DFT results

Formula  Space group  Method  Result
Ti3Nb2Au  P4/mmm  BEEF-vdW  unit cell volume 104.5 Å³; number of atoms in the cell 6
orthorhombic NiPt6Co2  Fmmm, no. 69  r²SCAN  unit cell volume (36 atoms) 503.3 Å³
tetragonal LiCu2Au  I-4m2, no. 119  BEEF-vdW  unit cell volume 112.6 Å³; number of formula units Z 2; volume per atom 14.08 Å³
monoclinic VTiO4  Pc, no. 7  PET-OMat-S (machine-learned potential)  unit cell volume (12 atoms) 126.6 Å³; volume per atom 10.55 Å³